DFT results

Ti2CuAu2 intermetallic (#12) by r2SCAN → states at the Fermi level 0.51 per eV per atom